[r²SCAN] TiAlGe (Cmmm): total spin moment per formula unit = 0.00 μB
[r²SCAN+U] Rh2MoO6 (P42/mnm): total magnetic moment per formula unit = 0.00 μB
[r²SCAN+U] CaPuO2Br (P21/m): net moment = 0.00 μB/formula unit
[r²SCAN+U] FeThI5Br (P1): total spin moment = 0.00 μB per formula unit
[r²SCAN] CaFe2As2 (I4/mmm): total spin moment = 0.00 μB/formula unit
[PBEsol] CoNi (R-3m): magnetic moment = 2.25 μB/formula unit
[r²SCAN] MgAgSn (F-43m): magnetic moment = 0.00 μB per formula unit
[r²SCAN] Bi2Ru2O7 (Fd-3m): total spin moment = 0.00 μB per formula unit
[r²SCAN+U] KMn5O10 (C2/m) (remark: the magnetic order is undecided): magnetic moment = 8.0 μB/formula unit
[r²SCAN+D3(BJ)] NiPdF10 (P-1) (remark: another spin order may be lower): net magnetic moment per formula unit = 4.00 μB
[LDA] Li8Hf7N12 (C2/m): total spin moment = 0.00 μB/formula unit
[HSE06] Ge2MnTe4 (C2/m) (remark: another spin order may be lower): magnetic moment per formula unit = 3.93 μB
[r²SCAN] LaRuH5 (Immm): total magnetic moment = 0.00 μB/formula unit
[revTPSS] CrF2 (P21/c): net moment = 4.00 μB/formula unit
[r²SCAN] SrPdTl2 (Cmcm): total magnetic moment = 0.00 μB/formula unit
[r²SCAN] CsTb7Ni4Cu12Si14As2 (P4/mmm) (remark: 4f moments left out): total magnetic moment = 0.00 μB/formula unit
[r²SCAN] Zr3Ti2SiAs2 (Cmcm): total spin moment = 0.00 μB/formula unit
[r²SCAN] NaLi2TcO4 (I-42m): net moment = 0.00 μB/formula unit
[r²SCAN] Ga2B (P2/m): magnetic moment = 0.00 μB/formula unit
[r²SCAN] TaNb2N5 (Cmcm): net magnetic moment = 0.00 μB/formula unit
[r²SCAN] ZnHf2N3 (R3m): magnetic moment = 0.00 μB/formula unit
[r²SCAN] Li2Cd3SiAs4 (I-42m): total spin moment per formula unit = 0.00 μB
[r²SCAN] Li3Ga(BO3)2 (P-1): total magnetic moment per formula unit = 0.00 μB
[HSE06] NaTlO2 (R-3m): magnetic moment = 0.00 μB per formula unit
[PBE] zinc-blende CuF: magnetic moment per formula unit = 0.07 μB
[r²SCAN+rVV10] C32H26Mn2N4O10 (P-1): magnetic moment per formula unit = 5.00 μB
[r²SCAN+rVV10] Tl2HgI4 (P21/c): magnetic moment = 0.00 μB per formula unit
[r²SCAN] NaCuF3 (Ibam): total spin moment = 0.00 μB per formula unit
[LDA+SOC] Ru2CoCuAl4 (P4mm): magnetic moment per formula unit = 0.02 μB
[PBEsol] Mo3MnSn2C2 (P3m1) (remark: another spin order may be lower): magnetic moment = 0.97 μB/formula unit
[PBE] Co2Pt (Cmcm): magnetic moment = 3.9 μB/formula unit
[r²SCAN+U+rVV10] FeOCl (Pmmn): magnetic moment = 0.00 μB per formula unit